Computed values

When the manganese nickel silicide Mn2NiSi (F-43m, No. 216) is calculated with DFT (r2SCAN), the cell volume (16 atoms) is 192.0 Å³.